Calculated properties

[r2SCAN] Ca2AgSbO6 (P21/m): high-frequency dielectric constant = 6.42, lattice contribution to the static dielectric constant = 8.30, refractive index = 2.53, refractive index anisotropy (Δn) = 0.875, normal-incidence reflectivity from ε∞ = 0.188, electronic polarisability = 19.6 Å³ per formula unit
[HSE06] diamond cubic Si (Fd-3m), C on Si's site next to interstitial F (remark: shallow levels aren't counted): maximum stable charge = 1 e, lower limit of the stable charge-state range = -1 e
[PBE0] α-quartz silicon dioxide, Ga–S complex (GaSi–SO): ε(2+/1+) − Ev = 1.75 eV, ε(1+/0) − Ev = 2.54 eV, ε(0/1−) − Ev = 3.25 eV
[r2SCAN] calcium pyrotantalate (Ca2Ta2O7) (C2/m), (110) surface, O-terminated, with O and Ca beneath: surface energy = 0.87 J m-2
[r2SCAN] Rh7Bi4S4 (C2/m), (110) surface, terminated by 2 Rh, with Rh beneath and, on the other side, Rh-terminated, with 2 S beneath: avg. surface energy γs = 0.96 J m-2, mean tensile surface stress τ (in-plane average) = 0.7 N/m
[MACE-MPA-0 (machine-learned potential)] Ba4Al6O12Se (I-43m): G_VRH = 36.68 GPa, Hill-averaged Young's modulus = 93.87 GPa, elastic constant C11 = 107.0 GPa, elastic constant C12 = 52.85 GPa, elastic constant C44 = 44.93 GPa, Poisson's ratio (Voigt–Reuss–Hill average) = 0.279
[HSE06] Ca2LaCu4Ga2 (C2/m), neutral missing Cu atom (VCu) (10-fold site), supercell size: 27 atoms: DOS within ~0.4 eV of EF = 0.448 states/eV per atom
[HSE06] Na2CrZrSe4 (P2/m): theoretical bandgap energy = 0.00 eV
[r2SCAN] Fr(O2)4 (Immm): magnetization = 0.077 T
[r2SCAN] MgCo6GaC2 (Fm-3m): DOS within ~0.2 eV of EF = 0.472 states/eV per atom, electron spin polarization in an energy window around EF = 25.39 %, maximum local spin moment = 0.965 Bohr magnetons
[r2SCAN] HfZrO4 (Pc), Ga on Hf's site, an ordered alloy (remark: the host may rearrange around Ga_Hf(+1)): ε(1+/0) − Ev = -0.11 eV
[r2SCAN] chromium(III) phosphate (CrPO4) (Imma): theoretical bandgap energy = 2.59 eV